Computed values

formula  symmetry  method  result
Yb5Ag3  I4/mcm  r2SCAN meta-GGA  unit-cell volume (Z = 4) 870.7 Å³
C8H12N6O7  P2_1  r2SCAN+rVV10  unit-cell volume 609.8 Å³; number of formula units Z 2
TaV2In2C2  P-3m1  DFT (PBEsol)  unit-cell volume (7 atoms) 98.00 Å³
NiPtZn2  I4/mmm  r2SCAN meta-GGA  unit-cell volume 103.8 Å³; number of formula units Z 2